Q: What does r2SCAN+rVV10 give for the orthorhombic BaLaAgSe3 (130) surface [No. 63] (terminated by Ag over BaSe, from the bulk band edges)?
A: The surface ionization potential (IP) is 4.53 eV.